HSE06+SOC gives positive charge carriers (holes) in B2 Ba2 Mg1 O6 (R-3m, rhombohedral) a Seebeck coefficient at 300 K (doping 1e+18 per cm³) of 569 μV/K, a Seebeck coefficient at 300 K (doping 1e+19 per cm³) of 372 μV/K, a Seebeck coefficient at 300 K (doping 1e+20 per cm³) of 186 μV/K and a Seebeck coefficient at 300 K (doping 1e+21 per cm³) of 56 μV/K. r²SCAN+rVV10 with HSE06 band edges predicts that Si on Ga's site in Ag2Ga2Te3Se (C2) (remark: further charges may be stable) has a transition level above valence band (+1/-1) of 1.16 eV and a transition level below conduction band (+1/-1) of 0.10 eV.